DFT results

CaFe5As3 in P2_1/m
functional: r2SCAN meta-GGA
bulk elastic modulus: 104 GPa

KPd2H in Fd-3m
functional: optB88-vdW
bulk elastic modulus: 60 GPa

Ca3MgO in Pm-3m
functional: MACE-MPA-0 (machine-learned potential)
bulk elastic modulus: 39 GPa

SrY3In4 in P4/mmm
functional: r2SCAN meta-GGA
bulk elastic modulus: 53 GPa

C4H10CdN6OS2 in P2/c
functional: r²SCAN+rVV10
bulk elastic modulus: 18 GPa

Cr8N in P4_2/mnm, on the lattice of V8N
functional: DFT (PBEsol)
bulk elastic modulus: 152 GPa

SrCaF2 in R-3m
functional: DFT (PBEsol)
bulk elastic modulus: 45 GPa

ScHfZr2 in P4/mmm
functional: HSE06 hybrid DFT
bulk elastic modulus: 83 GPa

Cs3Mo2O7Br in P6_3/mmc
functional: r2SCAN meta-GGA
bulk elastic modulus: 24 GPa

MgV3N in Pm-3m
functional: DFT (PBEsol)
bulk elastic modulus: 193 GPa

RhAu8 in I4/mmm
functional: r2SCAN meta-GGA
bulk elastic modulus: 163 GPa

Y2CoAuAl4 in Amm2
functional: r2SCAN meta-GGA
bulk elastic modulus: 95 GPa

Ca2AgO3 in C2/m
functional: r2SCAN meta-GGA
bulk elastic modulus: 108 GPa

Fe6Al2B in P-62m
functional: r2SCAN meta-GGA
bulk elastic modulus: 153 GPa

MnFeCo4Ga2 in R-3m
functional: r2SCAN meta-GGA
bulk elastic modulus: 188 GPa

Ba3Sr6Zn in P-3m1
functional: r2SCAN meta-GGA
bulk elastic modulus: 11 GPa